r2SCAN+rVV10 run on Cs2Zn2BeSe4 (Ibam, No. 72) finished: net moment per formula unit = 0.00 μB
HSEsol run on Cs2RbNbSe4 (P2_1/c, No. 14) finished: net moment per formula unit = 0.00 μB
LAK run on Y6IrO12 (R-3, No. 148) (remark: other calculations of this phase find no net moment) finished: net moment per formula unit = 3.00 μB
PBEsol+SOC run on MnAu2Sn (Fm-3m, No. 225) finished: net moment per formula unit = 4.16 μB
r2SCAN+U run on ZnCrF5 (C2/c, No. 15) (remark: the magnetic order is undecided) finished: net moment per formula unit = 3.00 μB
r²SCAN run on Sr4Pt4SiP3 (R3) finished: net moment per formula unit = 0.00 μB
r²SCAN run on TlAgZrTe3 (Cmc21) finished: net moment per formula unit = 0.00 μB
PBEsol+SOC run on Li4RuO4 (I4/m, No. 87) (remark: another spin order may be lower) finished: net moment per formula unit = 2.87 μB
r2SCAN+rVV10 run on LiAl5As4Te2 (Pmc2_1, No. 26) finished: net moment per formula unit = 0.00 μB
r²SCAN run on Nd2NiRh3Ge4 (P-4m2) (remark: 4f moments left out) finished: net moment per formula unit = 0.00 μB
r2SCAN+rVV10 run on Cs6Cu3Cl10 (Fmmm, No. 69) (remark: the magnetic order is undecided) finished: net moment per formula unit = 1.00 μB
r²SCAN run on AcCrS3 (Pnma, No. 62) (remark: the magnetic order is undecided) finished: net moment per formula unit = 0.00 μB
r²SCAN run on Zr2N2Po (P2_1/c, No. 14) finished: net moment per formula unit = 0.00 μB
r2SCAN0 run on monoclinic magnesium tungstate finished: net moment per formula unit = 0.00 μB
r2SCAN+U run on Cr3F7 (Cmmm, No. 65) finished: net moment per formula unit = 0.00 μB
r2SCAN+rVV10 run on KBaSb (P6_3/mmc, No. 194) finished: net moment per formula unit = 0.00 μB